DFT results

## hexagonal BiNi₂Te₂ [P6₃/mmc, No. 194]
r2SCAN+rVV10 results
shear modulus: 25.3 GPa
Young's modulus: 65.0 GPa
Poisson ratio: 0.28
density: 8.87 g/cm³
hydrostatic bulk modulus: 42.7 GPa
universal anisotropy index: 0.92

## orthorhombic AlHf₂NZr [Cmcm, No. 63]
DFT (r2SCAN) results
shear modulus: 105 GPa
Young's modulus: 258 GPa
Poisson ratio: 0.23
density: 9.62 g/cm³
hydrostatic bulk modulus: 157 GPa
universal anisotropy index: 0.22

## hexagonal BiC₂Hf₄Te [P6̄m2, No. 187]
DFT (r2SCAN) results
shear modulus: 76.1 GPa
Young's modulus: 194 GPa
Poisson ratio: 0.27
density: 12.5 g/cm³
hydrostatic bulk modulus: 144 GPa
universal anisotropy index: 0.26

## Ca2Ir5Si4 [Fmmm]
DFT (r2SCAN) results
shear modulus: 69.1 GPa
Young's modulus: 180 GPa
Poisson ratio: 0.30
density: 10.1 g/cm³
hydrostatic bulk modulus: 150 GPa

## tetragonal Ga₄La₅Mg [P4/mmm, No. 123]
DFT (r2SCAN) results
shear modulus: 24.7 GPa
Young's modulus: 63.6 GPa
Poisson ratio: 0.28
density: 5.97 g/cm³
hydrostatic bulk modulus: 49.2 GPa
universal anisotropy index: 1.3

## tetragonal AlHf₂ [I4/mcm, No. 140]
DFT (r2SCAN) results
shear modulus: 60.9 GPa
Young's modulus: 156 GPa
Poisson ratio: 0.28
density: 10.5 g/cm³
hydrostatic bulk modulus: 116 GPa
universal anisotropy index: 0.58
experiment: density 10.283 g/cm³ (X-ray)

## Ti5Te4 [I4/m]
DFT (r2SCAN) results
shear modulus: 28.1 GPa
Young's modulus: 68.4 GPa
Poisson ratio: 0.22
density: 5.97 g/cm³
hydrostatic bulk modulus: 38.9 GPa
universal anisotropy index: 1.1

## BaLa4In5 [P4/mmm]
DFT (r2SCAN) results
shear modulus: 19.5 GPa
Young's modulus: 50.9 GPa
Poisson ratio: 0.31
density: 6.49 g/cm³
hydrostatic bulk modulus: 44.3 GPa
universal anisotropy index: 3.2

## tetragonal Au₃RbSn₄ [P4/mmm, No. 123]
DFT (r2SCAN) results
shear modulus: 15 GPa
Young's modulus: 41 GPa

## NbNiRh [Amm2]
DFT (r2SCAN) results
shear modulus: 67.2 GPa
Young's modulus: 184 GPa
Poisson ratio: 0.37
density: 10 g/cm³
hydrostatic bulk modulus: 228 GPa
universal anisotropy index: 2.0

## trigonal Ga₃Pu
DFT (r2SCAN) results
shear modulus: 45.4 GPa
Young's modulus: 113 GPa
Poisson ratio: 0.25
density: 9.69 g/cm³
hydrostatic bulk modulus: 74.8 GPa
universal anisotropy index: 0.18
experiment: Ga3Pu (Ni3Sn type, P63/mmc): density 9.48 g/cm³ (X-ray)

## hexagonal Ge₂Hf₃N₄Nb₂ [P6̄m2, No. 187]
DFT (r2SCAN) results
shear modulus: 117 GPa
Young's modulus: 298 GPa

## orthorhombic InSc₆Si₂ [Immm, No. 71]
DFT (r2SCAN) results
shear modulus: 50.0 GPa
Young's modulus: 124 GPa
Poisson ratio: 0.24
density: 3.81 g/cm³
hydrostatic bulk modulus: 79.0 GPa
universal anisotropy index: 0.21

## GdBiO3 [Cm]
DFT (r2SCAN) results
shear modulus: 28.2 GPa
Young's modulus: 73.3 GPa
Poisson ratio: 0.30
density: 7.96 g/cm³
hydrostatic bulk modulus: 59.6 GPa
universal anisotropy index: 0.39

## triclinic LiAgSn₂F₁₀·2H₂O [P1, No. 1]
DFT (r2SCAN) results
shear modulus: 13 GPa
Young's modulus: 32 GPa

## CaIrO3 [Pnma]
DFT (r2SCAN) results
shear modulus: 71 GPa
Young's modulus: 191 GPa

## RbThSe2F [P21/m]
r2SCAN+rVV10 results
shear modulus: 11.3 GPa
Young's modulus: 29.7 GPa
Poisson ratio: 0.31
density: 5.36 g/cm³
hydrostatic bulk modulus: 24.2 GPa
universal anisotropy index: 2.5

## tetragonal Se₂Yb [P4/nmm, No. 129]
DFT (r2SCAN) results
shear modulus: 29.3 GPa
Young's modulus: 76.6 GPa
Poisson ratio: 0.31
density: 8.06 g/cm³
hydrostatic bulk modulus: 64.1 GPa
universal anisotropy index: 1.3

## rhombohedral AuBPt₂ [R3̄m, No. 166]
DFT (r2SCAN) results
shear modulus: 54.5 GPa
Young's modulus: 150 GPa
Poisson ratio: 0.37
density: 17.1 g/cm³
hydrostatic bulk modulus: 191 GPa
universal anisotropy index: 2.2

## tetragonal Co₂NbPt [P4/mmm, No. 123]
DFT (r2SCAN) results
shear modulus: 140 GPa
Young's modulus: 352 GPa
Poisson ratio: 0.26
density: 12.8 g/cm³
hydrostatic bulk modulus: 244 GPa
universal anisotropy index: 0.32

## orthorhombic Ba₆S₄Te [Cmcm, No. 63]
r2SCAN+rVV10 results
shear modulus: 17.9 GPa
Young's modulus: 46.1 GPa
Poisson ratio: 0.29
density: 4.54 g/cm³
hydrostatic bulk modulus: 36.5 GPa
universal anisotropy index: 0.62

## monoclinic As₄PdPt [P2₁/c, No. 14]
r2SCAN+rVV10 results
shear modulus: 85 GPa
Young's modulus: 213 GPa

## monoclinic Eu₂InPd₂ [C2/c, No. 15]
DFT (r2SCAN) results
shear modulus: 23.2 GPa
Young's modulus: 61.9 GPa
Poisson ratio: 0.34
density: 8.69 g/cm³
hydrostatic bulk modulus: 62.2 GPa
universal anisotropy index: 0.14

## Heusler Co₂FeGe [Fm3̄m, No. 225]
DFT (r2SCAN) results
shear modulus: 103 GPa
Young's modulus: 265 GPa